With HSE06+SOC, we obtain for the GaAs$_{0.1875}$Sb$_{0.8125}$/GaSb interface, (110) orientation, at the in-plane lattice constant of GaAs$_{0.1875}$Sb$_{0.8125}$ a conduction band step from GaAs$_{0.1875}$Sb$_{0.8125}$ to GaSb of 0.282 eV, a valence band step from GaSb to GaAs$_{0.1875}$Sb$_{0.8125}$ of -0.169 eV, a calculated bandgap of GaAs$_{0.1875}$Sb$_{0.8125}$ of 0.544 eV and a calculated bandgap of GaSb of 0.657 eV.
Calculations on the Zn$_{0.375}$Cd$_{0.625}$Se/Zn$_{0.25}$Cd$_{0.6875}$Mg$_{0.0625}$S$_{0.875}$Te$_{0.125}$ interface, (001) orientation, at the in-plane lattice constant of InP with HSE06+SOC yield a conduction band step from Zn$_{0.375}$Cd$_{0.625}$Se to Zn$_{0.25}$Cd$_{0.6875}$Mg$_{0.0625}$S$_{0.875}$Te$_{0.125}$ of 0.112 eV, a valence band step from Zn$_{0.25}$Cd$_{0.6875}$Mg$_{0.0625}$S$_{0.875}$Te$_{0.125}$ to Zn$_{0.375}$Cd$_{0.625}$Se of 0.153 eV, a calculated bandgap of Zn$_{0.375}$Cd$_{0.625}$Se of 1.62 eV and a calculated bandgap of Zn$_{0.25}$Cd$_{0.6875}$Mg$_{0.0625}$S$_{0.875}$Te$_{0.125}$ of 1.88 eV.
Calculations on the CdTe/InSb interface, (110) orientation, at the in-plane lattice constant of InSb with HSE06+SOC (remark: this method failed a lab check: barrier for electrons) yield a conduction band step from CdTe to InSb of -0.481 eV.
Calculations on the GaAs$_{0.5625}$P$_{0.4375}$/AlAs$_{0.0625}$P$_{0.9375}$ interface, (110) orientation, at the in-plane lattice constant of AlAs$_{0.25}$P$_{0.75}$ with HSE06+SOC yield a conduction band step from GaAs$_{0.5625}$P$_{0.4375}$ to AlAs$_{0.0625}$P$_{0.9375}$ of -0.626 eV, a valence band step from AlAs$_{0.0625}$P$_{0.9375}$ to GaAs$_{0.5625}$P$_{0.4375}$ of 0.904 eV, a calculated bandgap of GaAs$_{0.5625}$P$_{0.4375}$ of 1.898 eV and a calculated bandgap of AlAs$_{0.0625}$P$_{0.9375}$ of 2.176 eV.
Calculations on the In$_{0.375}$Ga$_{0.625}$As$_{0.3125}$P$_{0.6875}$/In$_{0.25}$Ga$_{0.75}$As interface, (001) orientation, at the in-plane lattice constant of In$_{0.25}$Al$_{0.75}$As with HSE06+SOC yield a conduction band step from In$_{0.375}$Ga$_{0.625}$As$_{0.3125}$P$_{0.6875}$ to In$_{0.25}$Ga$_{0.75}$As of -0.296 eV, a valence band step from In$_{0.25}$Ga$_{0.75}$As to In$_{0.375}$Ga$_{0.625}$As$_{0.3125}$P$_{0.6875}$ of -0.217 eV, a calculated bandgap of In$_{0.375}$Ga$_{0.625}$As$_{0.3125}$P$_{0.6875}$ of 1.37 eV and a calculated bandgap of In$_{0.25}$Ga$_{0.75}$As of 0.860 eV.
With HSE06+SOC, we obtain for the Al$_{0.5}$Ga$_{0.5}$As/Al$_{0.9375}$Ga$_{0.0625}$As interface, (001) orientation, at the in-plane lattice constant of GaAs a conduction band step from Al$_{0.5}$Ga$_{0.5}$As to Al$_{0.9375}$Ga$_{0.0625}$As of -0.242 eV, a valence band step from Al$_{0.9375}$Ga$_{0.0625}$As to Al$_{0.5}$Ga$_{0.5}$As of 0.254 eV, a calculated bandgap of Al$_{0.5}$Ga$_{0.5}$As of 1.956 eV and a calculated bandgap of Al$_{0.9375}$Ga$_{0.0625}$As of 1.968 eV.
With HSE06+SOC, we obtain for the In$_{0.5}$Al$_{0.3125}$Ga$_{0.1875}$As/AlAs interface, (110) orientation, at the in-plane lattice constant of In$_{0.375}$Al$_{0.625}$As a conduction band step from In$_{0.5}$Al$_{0.3125}$Ga$_{0.1875}$As to AlAs of 0.377 eV, a valence band step from AlAs to In$_{0.5}$Al$_{0.3125}$Ga$_{0.1875}$As of 0.314 eV, a calculated bandgap of In$_{0.5}$Al$_{0.3125}$Ga$_{0.1875}$As of 1.17 eV and a calculated bandgap of AlAs of 1.86 eV.
Calculations on the Si$_{0.25}$Ge$_{0.65625}$Sn$_{0.09375}$/Ge interface, (001) orientation, at the in-plane lattice constant of Ge with HSE06+SOC yield a conduction band step from Si$_{0.25}$Ge$_{0.65625}$Sn$_{0.09375}$ to Ge of -0.047 eV, a valence band step from Ge to Si$_{0.25}$Ge$_{0.65625}$Sn$_{0.09375}$ of -0.028 eV, a calculated bandgap of Si$_{0.25}$Ge$_{0.65625}$Sn$_{0.09375}$ of 0.791 eV and a calculated bandgap of Ge of 0.716 eV.
With HSE06+SOC, we obtain for the In$_{0.875}$Ga$_{0.125}$As$_{0.5}$Sb$_{0.5}$/In$_{0.0625}$Ga$_{0.9375}$Sb interface, (001) orientation, at the in-plane lattice constant of Al$_{0.9375}$Ga$_{0.0625}$Sb a conduction band step from In$_{0.875}$Ga$_{0.125}$As$_{0.5}$Sb$_{0.5}$ to In$_{0.0625}$Ga$_{0.9375}$Sb of 0.490 eV, a valence band step from In$_{0.0625}$Ga$_{0.9375}$Sb to In$_{0.875}$Ga$_{0.125}$As$_{0.5}$Sb$_{0.5}$ of -0.180 eV, a calculated bandgap of In$_{0.875}$Ga$_{0.125}$As$_{0.5}$Sb$_{0.5}$ of 0.118 eV and a calculated bandgap of In$_{0.0625}$Ga$_{0.9375}$Sb of 0.428 eV.
Calculations on the PbZrO$_{3}$/BaSn$_{0.25}$Ti$_{0.75}$O$_{3}$ interface, (001) orientation, at the in-plane lattice constant of PbZrO$_{3}$ with a dielectric-dependent hybrid+SOC (remark: this method failed a lab check: barrier for electrons) yield a conduction band step from PbZrO$_{3}$ to BaSn$_{0.25}$Ti$_{0.75}$O$_{3}$ of -0.797 eV.
With HSE06+SOC, we obtain for the Al$_{0.75}$Ga$_{0.25}$Sb/InAs$_{0.75}$P$_{0.0625}$Sb$_{0.1875}$ interface, (001) orientation, at the in-plane lattice constant of InAs$_{0.625}$Sb$_{0.375}$ (remark: a layer has next to no gap) a conduction band step from Al$_{0.75}$Ga$_{0.25}$Sb to InAs$_{0.75}$P$_{0.0625}$Sb$_{0.1875}$ of -1.30 eV, a valence band step from InAs$_{0.75}$P$_{0.0625}$Sb$_{0.1875}$ to Al$_{0.75}$Ga$_{0.25}$Sb of 0.106 eV, a calculated bandgap of Al$_{0.75}$Ga$_{0.25}$Sb of 1.22 eV and a calculated bandgap of InAs$_{0.75}$P$_{0.0625}$Sb$_{0.1875}$ of 0.0308 eV.
Calculations on the CdSe/CdS$_{0.125}$Se$_{0.875}$ interface, (110) orientation, at the in-plane lattice constant of InP with HSE06+SOC yield a conduction band step from CdSe to CdS$_{0.125}$Se$_{0.875}$ of 0.002 eV, a valence band step from CdS$_{0.125}$Se$_{0.875}$ to CdSe of 0.080 eV, a calculated bandgap of CdSe of 1.296 eV and a calculated bandgap of CdS$_{0.125}$Se$_{0.875}$ of 1.378 eV.